Computed values

1. magnesium orthogermanate (Mg<sub>2</sub>GeO<sub>4</sub>) (space group Fd-3m, no. 227), O 1s core level: HSE06 E<sub>B</sub> referred to the valence-band maximum (VBM) 526.95 eV
2. rutile titanium dioxide, Ti 2p3/2 core level: HSE06 E<sub>B</sub> referred to the valence-band maximum (VBM) 455.80 eV
3. monoclinic Cu2SiS3 (space group Cc), S 2p3/2 core level: HSE06 E<sub>B</sub> referred to the valence-band maximum (VBM) 161.78 eV
4. hexagonal perovskite Ba<sub>5</sub>Nb<sub>4</sub>O<sub>15</sub>, O 1s core level, reference: IrO2, in space group 136: r2SCAN E<sub>B</sub> referred to the valence-band maximum (VBM) 527.58 eV, core-level shift -2.42 eV, initial-state contribution to the binding energy shift -3.64 eV, relaxation contribution to the binding energy shift 1.21 eV
5. columbite-type tin dioxide, Sn 3d5/2 core level: HSE06 E<sub>B</sub> referred to the valence-band maximum (VBM) 480.77 eV
6. Mg<sub>3</sub>Ge<sub>6</sub>Sb<sub>8</sub> (space group P4<sub>3</sub>32, no. 212), Ge 3d5/2 core level: HSE06 E<sub>B</sub> referred to the valence-band maximum (VBM) 28.58 eV
7. delafossite CuScO2 (space group R-3m), O 1s core level, reference: IrO2, in space group 136: r2SCAN E<sub>B</sub> referred to the valence-band maximum (VBM) 529.66 eV, core-level shift -0.34 eV, initial-state contribution to the binding energy shift -1.73 eV, relaxation contribution to the binding energy shift 1.40 eV
8. BaYCuSe<sub>3</sub> (space group Cmcm, no. 63), Ba 3d5/2 core level: HSE06 E<sub>B</sub> referred to the valence-band maximum (VBM) 775.57 eV
9. antiperovskite Ca<sub>3</sub>SnO, O 1s core level, reference: IrO2, in space group 136: r2SCAN E<sub>B</sub> referred to the valence-band maximum (VBM) 530.47 eV, core-level shift 0.47 eV, initial-state contribution to the binding energy shift -0.41 eV, relaxation contribution to the binding energy shift 0.88 eV
10. La<sub>3</sub>Si<sub>6</sub>N<sub>11</sub> (space group P4bm, no. 100), Si 2p3/2 core level: HSE06 E<sub>B</sub> referred to the valence-band maximum (VBM) 99.16 eV
11. Bi<sub>2</sub>MgHfO<sub>6</sub> (space group P2<sub>1</sub>/c, no. 14), Hf 4f7/2 core level: HSE06 E<sub>B</sub> referred to the valence-band maximum (VBM) 13.96 eV
12. paraelectric strontium bismuth tantalate (space group I4/mmm, no. 139), Bi 4f7/2 core level: HSE06 E<sub>B</sub> referred to the valence-band maximum (VBM) 155.77 eV
13. BaAg<sub>2</sub>S<sub>2</sub> (space group P-3m1, no. 164), Ba 3d core level, reference: barium, in space group 229: r2SCAN E<sub>B</sub> referred to the valence-band maximum (VBM) 779.27 eV, core-level shift -1.23 eV, initial-state contribution to the binding energy shift -2.51 eV, relaxation contribution to the binding energy shift 1.27 eV